Simulation summary

According to PBEsol, Zn2STe [R3m, rhombohedral] (-1% [0001] uniaxial strain) has an avg. transverse strain ε_T of 0.283 %.
According to PBE, tantalum vanadium carbide (Ta5VC6) [P-3m1, trigonal] (+1.5% [11-20] uniaxial strain) has an avg. transverse strain ε_T of -0.371 %.
According to PBEsol, hafnium titanium nitride (HfTi2N3) [P-3m1, trigonal] (-0.5% [0001] uniaxial strain) has an avg. transverse strain ε_T of 0.149 %.
According to PBEsol, the Fe-Co-Ga compound FeCoGa2 [P4/mmm, tetragonal] (-1.2% [110] uniaxial strain) has an avg. transverse strain ε_T of 0.346 %.